{"compound": "orthorhombic LiZn(CO₃)(OH)", "space_group": "#31", "system": "oxygen-site fluorine (F_O), site 2a at 0 0.53 0.94", "method": "r²SCAN with HSE06 band edges", "(+/−) defect level above the top of the valence band [eV]": 3.82, "(+/−) defect level below the bottom of the conduction band [eV]": 2.11}
{"compound": "tetragonal ordered ZnTe₀.₅Se₀.₅", "space_group": "#115", "system": "tellurium vacancy (V_Te)", "method": "HSE06 hybrid DFT", "(2+/0) defect level above the top of the valence band [eV]": 0.93, "(2+/0) defect level below the bottom of the conduction band [eV]": 1.06, "(0/2−) defect level above the top of the valence band [eV]": 1.66, "(0/2−) defect level below the bottom of the conduction band [eV]": 0.32}
{"compound": "γ-Y2Si2O7", "space_group": "P21/c", "system": "interstitial Y", "method": "r²SCAN with HSE06 band edges", "remark": "further charges may be stable", "(3+/2+) defect level above the top of the valence band [eV]": 4.03, "(3+/2+) defect level below the bottom of the conduction band [eV]": 2.70, "(2+/+) defect level above the top of the valence band [eV]": 5.05, "(2+/+) defect level below the bottom of the conduction band [eV]": 1.67}
{"compound": "tetragonal Bi₄AgF₁₃", "space_group": "#82", "system": "interstitial hydrogen (Hᵢ)", "method": "DD-RSH-CAM", "(+/−) defect level above the top of the valence band [eV]": 5.45, "(+/−) defect level below the bottom of the conduction band [eV]": 2.53}